formula & space group & method & remark & result \\
\hline
Cs3V3C2O12 & #189 & PBE+U & another spin order may be lower & total spin moment per formula unit 2.0 μB \\
Bi3InS6 & P21/m & optB86b-vdW & - & total spin moment per formula unit 0.00 μB \\
PdNi & #166 & PW91 & - & total magnetic moment 1.04 μB/formula unit \\
Na2CaHfH8 & I-4 & r2SCAN & - & total magnetic moment per formula unit 0.00 μB \\
NiCo2O4 & #74 & r2SCAN+U & - & net moment 0.00 μB/formula unit \\
In32O47Se & #5 & r2SCANh & - & total magnetic moment 0.00 μB per formula unit \\
Mg4ZnO5 & #87 & r2SCAN & - & total magnetic moment 0.00 μB/formula unit \\
Co5Pt13Sn2 & Cmmm & PBE & - & net magnetic moment 6.96 μB/formula unit \\
Re2BrCl7 & #14 & r2SCAN+rVV10 & - & magnetic moment per formula unit 0.00 μB \\
SrLa2Co3O9 & P-1 & r2SCAN & - & magnetic moment 7.00 μB/formula unit \\
RbAgMn2Br8 & #147 & r2SCAN+U+rVV10 & - & total magnetization 8.00 μB per formula unit \\
CoPt4 & I4/mmm & r2SCAN & - & net moment 3.36 μB/formula unit \\